Computed values

orthorhombic Ti5VGa6 (001) surface (Immm, no. 71), 11.7 Å thick layer / PET-OMat-S (machine-learned potential) / surface energy 1.32 J/m²
tetragonal MnSn2Cl6 (P4_2/mnm, no. 136) / r2SCAN+U+rVV10 / electrons per atom (filled shells, Mn 3d) 5.2 / band centre from the valence band top (filled shells, Mn 3d) -3.54 eV / electrons per atom (filled shells, Sn 5s) 2.0 / band centre from the valence band top (filled shells, Sn 5s) -4.80 eV / electrons per atom (filled shells, Sn 5p) 1.3 / electrons per atom (filled shells, Cl 3p) 5.5
tetragonal Ti4MnRh (P4/mmm, no. 123) / r2SCAN / colour CIELAB (L*) 80 / colour CIELAB (a*) 1 / colour CIELAB (b*) 5 / colour CIELAB (C*) 5
monoclinic Ag2CuMgF6 (P2_1/c, no. 14) / r2SCAN+U / field gradient Vzz (Ag) 2.90 ×10²¹ V/m² / field gradient's asymmetry (Ag) 0.90 / field gradient Vzz (Cu) 29.7 ×10²¹ V/m² / field gradient's asymmetry (Cu) 0.03 / quadrupole coupling size (Cu) 158 MHz / highest NQR line (Cu) 79.1 MHz
Na2TiOS2 (P21/c) / r2SCAN / density 2.36 g/cm³ / energy above competing phases -13 meV/atom / cohesive energy 4.54 eV/atom
tetragonal ZrAuLi (I4mm, no. 107) / PBEsol / lowest optical phonon at the zone centre (negative if imaginary) 115.6 cm⁻¹
Y2PdN2 (I4/mmm) / r2SCAN / interband ε2 (3 eV) 4.0 / interband ε2 (5 eV) 4.0
Ga2Ge2O7 (C2/m) / r2SCAN shifted to the HSE06 gap / refractive index at 589 nm (at 25° from c) 1.83 / refractive index at 589 nm (along b) 1.83 / refractive index at 589 nm (at 13° from a) 1.87
tetragonal ZrNbSn (001) surface (I4/mmm, no. 139) / r2SCAN / surface energy 1.26 J/m²
orthorhombic SrCa2Te3 (Immm, no. 71), nickel incorporated on the calcium sublattice (Ni(Ca)), at the allowed chemical potentials that minimize its formation energy / r2SCAN+rVV10 with HSE06 band edges / formation energy with Fermi level at valence band top (charge +3) 2.55 eV / formation energy with Fermi level at valence band top (charge +2) 1.93 eV / formation energy with Fermi level at valence band top (charge +1) 1.76 eV / formation energy with Fermi level at valence band top (charge 0) 1.76 eV / formation energy with Fermi level at valence band top (charge -1) 2.85 eV / formation energy with Fermi level at valence band top (charge -2) 5.01 eV
hexagonal Y8Pt (P-62m, no. 189) / r2SCAN / energy of formation -0.30 eV per atom
V3Co3Ga2 (Pn-3m) / r2SCAN / colour CIELAB (L*) 84 / colour CIELAB (a*) -1 / colour CIELAB (b*) 5 / colour CIELAB (C*) 5
tetragonal BeAl2SiN4 (I-42m, no. 121), nitrogen monovacancy (V(N)) / DD-RSH-CAM / transition level above valence band (+3/+2) 1.43 eV / transition level below conduction band (+3/+2) 4.23 eV / transition level above valence band (+2/+1) 1.58 eV / transition level below conduction band (+2/+1) 4.08 eV / transition level above valence band (+1/0) 4.80 eV / transition level below conduction band (+1/0) 0.86 eV
triclinic ordered VOI0.5Br1.5 (P1, no. 1) / HSE06 (remark: doubtful: it includes the strain energy of another functional's geometry) / energy of formation -1.62 eV per atom
cubic VMo3 (Fm-3m, no. 225) / r2SCAN / interband ε2 (3 eV) 23 / interband ε2 (5 eV) 16
tetragonal Fe3Co4Ga (P4/mmm, no. 123) / r2SCAN with spin-orbit coupling in second variation / orbital moment of the most magnetic atom in r2SCAN 0.042 μB
tetragonal Ca2Ni3RuAs4 (P-4m2, no. 115) / r2SCAN / resistivity times mean free path along worst axis 47.9 ×10⁻¹⁶ Ω m² / spin polarisation of current -9 %
Tl2CdSnTe4 (I-42m), (100) surface, ending in 2 Te over Tl2CdSn, from the bulk band edges / r2SCAN+rVV10 / surface ionization energy 5.33 eV
tetragonal Hf2Mo (I4/mmm, no. 139) / r2SCAN / states at Fermi level with spin-orbit coupling 1.10 per eV per atom
cubic Fr2AgPuBr6 (Fm-3m, no. 225) / r2SCAN+U / net moment 0.50 μB per atom
rhombohedral Rb4Y3SbS8 (R-3m, no. 166) / r2SCAN+rVV10 / electron mass (in the ab plane) 0.66 m_e / electron mass (along c) 0.73 m_e
orthorhombic MgSn2O5 (Cmcm, no. 63), hydrogen at an interstitial site (H(i)) / DD-RSH-CAM / transition level above valence band (+1/0) 5.18 eV / transition level below conduction band (+1/0) 0.05 eV
FeSi-type CrGe, spin arrangement: tetrahedral / PBEsol / net moment 0.00 μB per atom
monoclinic Ta3C2O (C2/m, no. 12), start: r²SCAN / G0W0 from r2SCAN / lifetime of electrons at 2 eV by G0W0 8.5 fs / inelastic mean free path of electrons at 2 eV by G0W0 3.2 nm / lifetime of holes at 2 eV by G0W0 6.9 fs / inelastic mean free path of holes at 2 eV by G0W0 3.6 nm / inelastic mean free path of electrons at 5 eV by G0W0 0.6 nm
tetragonal NdCrAsO (P4/nmm, no. 129) / r2SCAN / largest spin moment within a sphere without 4f moments 3.04 μB
rhombohedral Co2Pt2Ni3 (R-3m, no. 166), uniaxially strained by -3.6% along [1-100], zero transverse strain / PBEsol / net moment 0.84 μB per atom
hexagonal Ta6O13(TeO3)2 (P6_3/m, no. 176), thulium incorporated on the tellurium sublattice (Tm(Te)) / HSE06 (remark: 4f levels left out) / transition level above valence band (+3/+1) 1.14 eV / transition level below conduction band (+3/+1) 3.19 eV / transition level above valence band (+1/-1) 2.10 eV / transition level below conduction band (+1/-1) 2.23 eV
tetragonal MgAs2 (I4_122, no. 98), p-type carriers / r2SCAN with spin–orbit coupling / highest power factor over relaxation time (with a coefficient of at least 100 microvolt per K, 300 K) 2.7 ×10¹⁰ W/(m K² s) / highest power factor over relaxation time (with a coefficient of at least 100 microvolt per K, 600 K) 8.5 ×10¹⁰ W/(m K² s)
orthorhombic FeGa (Cmcm, no. 63) / WC (remark: not the ground state) / net moment 0.95 μB per atom
Pb(111) grown on SrH2(001), lattice match 4 / r2SCAN+rVV10 / shortest distance across 2.25 Å / interface dipole 1.04 eV
orthorhombic Cu2CdGeSe4 (Pmn2_1, no. 31), calculated at 300 K / r2SCAN / median free path (heat carriers) 150 nm / median speed (heat carriers) 1.9 km/s / median lifetime (heat carriers) 61 ps
monoclinic Cs2Hg2I4Br2·H2O (Pc, no. 7) / r2SCAN / r2SCAN gap without the coupling 2.24 eV